Computed values

crystal, symmetry, theory, remark, result
tetragonal HgCuAgSiS4, "I-4, #82", r2SCAN+rVV10, -, magnetic moment 0.00 μB per formula unit
hexagonal FeLa6Te2, "P-62m, #189", r2SCAN+rVV10, -, total spin moment 0.00 μB/formula unit
Ca2Fe2O5, P-3m1, r2SCAN+U, -, magnetic moment per formula unit 0.00 μB
monoclinic CaBa2As2, "P21/c, #14", r2SCAN+rVV10, -, magnetic moment 0.00 μB/formula unit
monoclinic CoBa3O6, "C2/m, #12", r2SCAN+rVV10, another spin order may be lower, total magnetic moment per formula unit 3.0 μB
tetragonal AlGaCo2, "P4/mmm, #123", DFT (r2SCAN), -, net moment per formula unit 0.00 μB
rhombohedral Sn4TeS3, "R3, #146", r2SCAN+rVV10, -, total magnetic moment per formula unit 0.00 μB
orthorhombic In2PbO5, "Cmcm, #63", DFT (r2SCAN), -, total spin moment 0.00 μB/formula unit